Computed values

[r2SCAN+rVV10] CaB2C6 [Amm2]: total magnetic moment per formula unit = 0.00 μB
[r2SCAN0] CsPO2S [P-1]: net magnetic moment per formula unit = 0.00 μB
[r2SCAN] ScTiCu₂As₃ [R3m, no. 160]: total spin moment per formula unit = 0.00 μB
[MN15-L] AlB2-type MnB₂ [P6/mmm, no. 191]: total spin moment = 0.00 μB/formula unit
[r2SCAN+U] MnPtGeO₆ [P3̄1c, no. 163]: net magnetic moment = 3.00 μB/formula unit
[r2SCAN+rVV10] Cs3Ag2PbCl9 [P-3m1]: net magnetic moment per formula unit = 0.00 μB
[r2SCAN] TiV₂Mn₄Ga [I4/mmm, no. 139]: total spin moment = 3.6 μB per formula unit
[r2SCAN+rVV10] WMoCl₆ [Fm3̄m, no. 225]: magnetic moment = 0.00 μB per formula unit
[r2SCAN] Ba₂NiB₆O₁₂ [R3̄, no. 148] (remark: another spin order may be lower): total magnetic moment = 2.00 μB/formula unit
[r2SCAN+U] KNiH₉C₂O₁₀ [P1̄, no. 2]: total magnetic moment per formula unit = 2.00 μB
[r2SCAN+rVV10] CsBaBi [F-43m]: total magnetic moment = 0.00 μB/formula unit
[PBEsol] Fe₂Co₃Pt₂ [C2/m, no. 12]: magnetic moment = 11.07 μB per formula unit
[r2SCAN+rVV10] NaPbBiTe₃ [Cm, no. 8]: net magnetic moment = 0.00 μB per formula unit
[PBEsol+SOC] FeRhAu [P4/nmm, no. 129] (remark: another spin order may be lower): net magnetic moment = 2.92 μB/formula unit
[r2SCAN] Ta₄Mo [I4/m, no. 87]: magnetic moment per formula unit = 0.00 μB
[OFR2] MnSi₂ [Fm3̄m, no. 225] (remark: another spin order may be lower): magnetic moment per formula unit = 1.89 μB
[r2SCAN+U] AgCu₂SiF₈ [P1̄, no. 2]: total magnetic moment = 1.00 μB per formula unit
[r2SCAN+rVV10] K₄Ac₃PaSe₈ [R3̄m, no. 166]: net magnetic moment = 0.00 μB per formula unit
[PBEsol] beta-FeSi₂: magnetic moment per formula unit = 0.00 μB
[r2SCAN+rVV10] Pd5GeSb [P63cm]: magnetic moment = 0.00 μB per formula unit
[r2SCAN+rVV10] CoAlCrBSe₆ [P3, no. 143] (remark: the magnetic order is undecided): total spin moment per formula unit = 2.94 μB
[r2SCAN] Fe₂Al₉ [P2₁/c, no. 14] (remark: the magnetic order is undecided): magnetic moment per formula unit = 0.9 μB
[r2SCAN+rVV10] La₃I₅ [C2/m, no. 12]: net magnetic moment per formula unit = 0.50 μB
[r2SCAN+rVV10] LiTl₂CuSiTe₄ [P1, no. 1]: net magnetic moment per formula unit = 0.00 μB
[r2SCAN] ZrCuSn [Pnma, no. 62]: total magnetic moment per formula unit = 0.00 μB
[r2SCAN] Pt₃Ni₇ [Pmm2, no. 25]: net moment = 6.61 μB per formula unit
[r2SCAN] MoRu₂ [Cmcm, no. 63]: total spin moment per formula unit = 0.00 μB
[r2SCAN] AgSbO₃ [Pmma, no. 51]: net moment = 0.00 μB per formula unit
[r2SCAN] La₄Os₆O₁₉ [I23, no. 197]: total magnetic moment = 2.00 μB per formula unit
[r2SCAN] LiScAl₂ [Fm3̄m, no. 225]: total magnetic moment = 0.00 μB per formula unit
[r2SCAN] Fe₅Co₄Al [P4/mmm, no. 123]: magnetic moment = 20.01 μB per formula unit
[PBEsol] CeTeCl [P4/nmm, no. 129] (remark: other calculations of this phase find no net moment): magnetic moment = 0.99 μB/formula unit